## ZrAu₆Ga in C2/m
r2SCAN results
nearest neighbours (Au–Ga): 2.69 Å
nearest neighbours (Zr–Au): 2.85 Å
nearest neighbours (Au–Au): 2.86 Å